Calculated properties

At the r2SCAN+rVV10 level, C2/m MnPS3(001) on P63mc PbI2(0001) [4H polytype] shows a W$_{sep}$ of 0.184 J/m^2, a shortest interatomic distance across the interface of 3.69 Å and a potential step due to the interface dipole of 0.00539 eV.

According to r2SCAN with HSE06 band edges, a Li atom occupying a Mg lattice site in Mg$_3$ZnO$_4$ (space group Pmmm, orthorhombic) (Wyckoff site 1a, (x, y, z) = (0, 0, 0), atomic chemical potentials minimizing the defect formation energy) (remark: further charges may be stable) has a defect formation energy at the valence band maximum (q = 0) of 1.10 eV and a defect formation energy at the valence band maximum (q = -1) of 1.89 eV.